Calculated properties

Compound	Symmetry	Theory	Electric field gradient (EFG) V_zz at yttrium nuclei [×10²¹ V/m²]	Asymmetry parameter of the electric field gradient at Y	Electric field gradient (EFG) V_zz at manganese nuclei [×10²¹ V/m²]	Asymmetry parameter of the electric field gradient at Mn	Absolute value of the nuclear quadrupole coupling constant of manganese [MHz]	Maximum manganese nuclear quadrupole resonance (NQR) frequency [MHz]
Li2YMnSe4	P2/m	r2SCAN meta-GGA	-1.23	0.52	0.47	0.25	3.73	1.11